First-principles data

- Cs2KCoF6 in Fm-3m: SCAN (remark: other calculations of this phase find no net moment) net magnetic moment 4.0 μB per formula unit
- In3FeY3Ge2 in No. 189: r2SCAN total magnetic moment per formula unit 0.00 μB
- LiPb2Se6 in I4/mcm: r2SCAN+rVV10 total magnetic moment 0.00 μB/formula unit
- Mn2NaAsS in No. 99: r2SCAN total magnetic moment 0.00 μB per formula unit
- YZn5 in P6/mmm: r2SCAN total magnetic moment 0.00 μB/formula unit
- LiGeIrO4 in No. 91: HSE06 net moment per formula unit 0.00 μB
- BiBeBa2N in No. 63: r2SCAN magnetic moment per formula unit 0.00 μB
- MoGdRa2O6 in No. 139: r2SCAN+U net moment 0.00 μB/formula unit
- Re2CoNiSi2 in Cmcm: r2SCAN magnetic moment 0.00 μB per formula unit
- KBiF6 in P312: PBE0 total spin moment 0.00 μB/formula unit
- Zn2CoFe5 in No. 55: LDA (VWN) (remark: another spin order may be lower) net magnetic moment per f.u. 13.83 Bohr magnetons
- CrBi2CuO6 in No. 12: HSE06 (remark: another spin order may be lower) net magnetic moment 3.0 μB per formula unit
- CuMnF4 in No. 65: LDA (remark: another spin order may be lower) net magnetic moment 4.00 μB per formula unit
- In5Al3B8O24 in No. 148: r2SCAN magnetic moment 0.00 μB/formula unit
- Zn2Cr3N in No. 213: r2SCAN magnetic moment 2.99 μB per formula unit
- RuSn2HfBa4O12 in No. 166: PBEsol (remark: another spin order may be lower) magnetic moment 2.00 μB per formula unit
- Li2Mg2HfO5 in C2/m: r2SCAN net moment per formula unit 0.00 μB
- AlOs4TaTiSi in No. 123: HSE06 net magnetic moment 0.00 μB per formula unit
- alpha-Nb2C in No. 62: r2SCAN magnetic moment per formula unit 0.00 μB
- LuO3H3 in No. 176: r2SCAN+D4 magnetic moment 0.00 μB per formula unit
- SnMn3C in No. 221: r2SCAN net magnetic moment 0.00 μB per formula unit
- Ni2Fe3 in No. 139: r2SCAN magnetic moment per formula unit 9.79 μB
- AuNi in No. 129: r2SCAN+rVV10 (remark: other calculations of this phase find no net moment) net magnetic moment 0.67 μB/formula unit
- HoIrSi in Pnma: PBE (remark: 4f moments left out) magnetic moment per formula unit 0.00 μB